Computed values

BaAlGeH [P3m1]
functional: PET-OMAD-S (machine-learned potential)
unit cell volume (4 atoms): 83.04 Å³
volume per atom: 20.76 Å³

B1 cadmium telluride
functional: GGA-PBE
unit cell volume (8 atoms): 229.8 Å³

Mn4GeSe2 [C2/m]
functional: r²SCAN
unit cell volume: 326.1 Å³
number of atoms in the cell: 14

SnCd2Hg2Se5 [I-4m2]
functional: r²SCAN
unit cell volume: 617.0 Å³
number of formula units Z: 2

Ti4WPd3 [P4/mmm]
functional: GGA-PBEsol
unit cell volume (Z = 1): 122.6 Å³

NaGa3O2F6 [P-3m1]
functional: r²SCAN
unit cell volume (Z = 1): 150.2 Å³

CsPt2Se3 [R-3m]
functional: r2SCAN+rVV10
unit cell volume (hexagonal axes, 36 atoms): 1003 Å³

IrCu3Al4 [Im-3m]
functional: r²SCAN
unit cell volume (16 atoms): 209.3 Å³

Zn4InAlO7 [P63/mmc]
functional: GGA-PBE
unit cell volume: 312.2 Å³
number of formula units Z: 2
volume per atom: 12.01 Å³

Ni3Zn3Al [R-3m]
functional: GGA-PBEsol
unit cell volume (hexagonal axes): 268.9 Å³
number of formula units Z: 3
volume per atom: 12.80 Å³

Y3Pt4Al2 [C2/m]
functional: r²SCAN
unit cell volume: 366.3 Å³
number of atoms in the cell: 18

Sr3Au2O6 [P1]
functional: r²SCAN
unit cell volume (11 atoms): 183.3 Å³

KMnF4 [P4/mmm]
functional: HSE
unit cell volume (Z = 1): 95.94 Å³

Hg2Zn3S4Se [R3m]
functional: r²SCAN
unit cell volume (hexagonal axes): 677.6 Å³
number of formula units Z: 3

Cd4S2SeTe [Amm2]
functional: r2SCAN+SOC
unit cell volume (16 atoms): 456.2 Å³

K2SrZn2Se3S [P1]
functional: r²SCAN
unit cell volume (Z = 1): 254.1 Å³
volume per atom: 28.23 Å³

Cu2CdSnTe4 [Pmm2]
functional: PET-MAD-S 1.6 (machine-learned potential)
unit cell volume: 242.9 Å³
number of formula units Z: 1

RuPC [Pmm2]
functional: GGA-PBE
unit cell volume (6 atoms): 70.66 Å³

cubic barium titanate [Pm-3m]
functional: GGA-PBE
unit cell volume: 65.97 Å³
number of atoms in the cell: 5

BaLaAu3Zn [P21/m]
functional: r²SCAN
unit cell volume (Z = 2): 312.0 Å³
volume per atom: 26.00 Å³

CoAlGe [P4/nmm]
functional: GGA-PBEsol
unit cell volume (Z = 2): 83.07 Å³

Hf2Ni2GeSi [Pmn21]
functional: LDA
unit cell volume (12 atoms): 170.7 Å³

TaNbSbO7F [Amm2]
functional: GGA-PBEsol
unit cell volume: 264.5 Å³
number of atoms in the cell: 22
volume per atom: 12.02 Å³

SrZn3Ga [I4mm]
functional: r²SCAN
unit cell volume (10 atoms): 200.5 Å³
volume per atom: 20.05 Å³

Ti3SbN [Cmcm]
functional: r²SCAN
unit cell volume (20 atoms): 296.8 Å³

Bi4PoTe4Se [P2/m]
functional: rev-vdW-DF2
unit cell volume: 342.2 Å³
number of formula units Z: 1

MoPt2-type VPt2
functional: LDA
unit cell volume: 83.34 Å³
number of formula units Z: 2
volume per atom: 13.89 Å³

Fe5CoAl6 [Cmmm]
functional: PET-OMat-S (machine-learned potential)
unit cell volume: 284.1 Å³
number of formula units Z: 2

BaPbLa2Ni2Ru2O12 [R-3]
functional: r²SCAN
unit cell volume (hexagonal axes): 1482 Å³
number of formula units Z: 6
volume per atom: 12.35 Å³

NiZr4S8 [P21/m]
functional: r²SCAN
unit cell volume: 548.3 Å³
number of formula units Z: 2

Mn2Li3Au3 [Pmmm]
functional: GGA-PBEsol
remark: not the ground state
unit cell volume (Z = 1): 120.3 Å³
volume per atom: 15.04 Å³

GdMg3 [Pm-3m]
functional: GGA-PBE
unit cell volume (Z = 1): 103.4 Å³